DFT results

| formula | space group | method | remark | result |
|---|---|---|---|---|
| Ca3PdAu2Sn3 | P-62m | r2SCAN+rVV10 | - | unit cell volume 205.1 Å³; number of atoms in the cell 9; volume per atom 22.79 Å³ |
| MoRuRhPt | Pmmm | r2SCAN+SOC | - | unit cell volume 57.40 Å³; number of atoms in the cell 4; volume per atom 14.35 Å³ |
| P3O4Br | P4/mmm | MACE-MPA-0 (machine-learned potential) | - | unit cell volume 105.9 Å³; number of atoms in the cell 8 |
| MgCdP8 | C2221 | r2SCAN+rVV10 | - | unit cell volume 795.2 Å³; number of formula units Z 4 |
| TlVO3 | Pbcm | r²SCAN | - | unit cell volume 333.2 Å³; number of atoms in the cell 20 |
| TiZr3 | Pmm2 | PET-OMAD-S (machine-learned potential) | - | unit cell volume 84.24 Å³; number of formula units Z 1; volume per atom 21.06 Å³ |
| Sr5P4 | Cmce | r2SCAN+rVV10 | - | unit cell volume 991.8 Å³; number of formula units Z 4; volume per atom 27.55 Å³ |
| Co3Ir | P63/mmc | r²SCAN | - | unit cell volume (8 atoms) 94.24 Å³ |
| filled skutterudite LaFe4As12 | Im-3 | r²SCAN | - | unit cell volume 573.2 Å³; number of formula units Z 2; volume per atom 16.86 Å³ |
| Ca3MgSO3 | Amm2 | GGA-PBEsol | - | unit cell volume (Z = 2) 235.4 Å³ |
| YScSeS | Cm | HSE06 | - | unit cell volume 497.0 Å³; number of formula units Z 6 |
| Ni3RhPt12 | P4/mmm | r²SCAN | - | unit cell volume (Z = 1) 231.5 Å³ |
| Pd(IO3)2 | Pbca | HSE06+D3 | - | unit cell volume 517.3 Å³; number of atoms in the cell 36; volume per atom 14.37 Å³ |
| T′-Nd2CuO4 | I4/mmm | MACE-MPA-0 (machine-learned potential) | - | unit cell volume 195.3 Å³; number of atoms in the cell 14; volume per atom 13.95 Å³ |
| NaLi2As | R3m | PET-OMat-S (machine-learned potential) | - | unit cell volume (hexagonal axes, Z = 3) 255.1 Å³ |
| ZrSi4C3Ge2 | Imm2 | rev-vdW-DF2 | - | unit cell volume 296.9 Å³; number of formula units Z 2 |
| Na3SbSe4 | I-42m | r²SCAN | - | unit cell volume 525.2 Å³; number of formula units Z 2 |
| Ba2HfZrF12 | C222 | r²SCAN | - | unit cell volume 474.0 Å³; number of formula units Z 2 |
| TiNbS4 | P3m1 | PBE+D3(BJ) | - | unit cell volume (6 atoms) 111.0 Å³; volume per atom 18.51 Å³ |
| InP | P63/mmc | GGA-PBEsol | - | unit cell volume (Z = 2) 82.59 Å³ |
| MgCdMn2Te4 | R3m | MACE-MPA-0 (machine-learned potential) | not the ground state | unit cell volume (hexagonal axes) 824.6 Å³; number of atoms in the cell 24 |
| Nb10SnPb | C2/m | r2SCAN+rVV10+SOC | - | unit cell volume (Z = 2) 444.1 Å³ |
| Zr4S5Se2Te | P3m1 | r2SCAN+D3(BJ) | - | unit cell volume (12 atoms) 295.7 Å³ |
| Tb4Mn3GeO14 | R-3m | r2SCAN+rVV10 | - | unit cell volume (hexagonal axes) 730.6 Å³; number of formula units Z 3 |
| L12 TiRh3 | - | GGA-PBE | - | unit cell volume (Z = 1) 56.99 Å³ |
| Sc2Zr3Te10 | C2/m | GGA-PBE | - | unit cell volume 944.7 Å³; number of formula units Z 2 |
| MnFeRhGe | F-43m | mBEEF | - | unit cell volume (Z = 4) 200.7 Å³ |
| Pb2NiMnO6 | R3 | r2SCAN+U | - | unit cell volume (hexagonal axes) 356.4 Å³; number of atoms in the cell 30; volume per atom 11.88 Å³ |
| Y6ZnGaC2 | Fm-3m | rev-vdW-DF2 | - | unit cell volume 915.8 Å³; number of formula units Z 4 |
| K3NpTi2Te6 | C2/m | r2SCAN+rVV10 | - | unit cell volume 776.4 Å³; number of atoms in the cell 24 |
| stannite-type Cu2CoSnS4 | - | MS2 | - | unit cell volume 313.6 Å³; number of formula units Z 2 |
| InAl5Sb6 | R3 | r²SCAN | - | unit cell volume (hexagonal axes) 1094 Å³; number of formula units Z 3 |